compound	symmetry	case	functional	remark	magnetic moment [μB per atom]
Ir₈Sr₃NaRbSi₈	No. 107	-	r2SCAN+rVV10	-	0.00
Sr3MgRh2O9	P-3m1	-	r2SCAN	-	0.00
MnFe2Pt4Ni4	Immm	-	PBEsol	-	1.11
RuTlKF₆	No. 216	-	SOGGA11	-	0.22
Nb₂CaF₁₁	No. 72	-	r2SCAN	-	0.07
Mn₂HgMgTe₄	No. 160	-	PBEsol	not the ground state	1.25
Ti₃AgBa₄O₁₂	No. 229	-	r2SCAN	-	0.00
two-layer pseudowollastonite (calcium metasilicate)	No. 15	-	r2SCAN	-	0.00
gadolinium scandate	No. 62	-	HISS	-	1.40
NbVMn2	Fm-3m	on the lattice of NbVMo2	vdW-DF-C09	doubtful	0.13
VCr₂Se₄	No. 12	-	r2SCAN	-	0.00
Cr3Ir	Pm-3n	-	AM05	-	0.00
Pt4Cd3In	I4/mmm	-	r2SCAN+rVV10	-	0.00
Na₃GdP₂O₈	No. 2	-	r2SCAN	-	0.50
Fe₂YI₈	No. 12	-	r2SCAN+U+rVV10	-	0.00
RuY₂Si	No. 38	-	r2SCAN	-	0.00